DFT results

TeS2 in P-3m1, no. 164 by r²SCAN+rVV10 -> VB1–VB2 splitting 1.23 eV
Ta3TiO6 in R-3, no. 148 by r²SCAN+U -> VB1–VB2 splitting 0.38 eV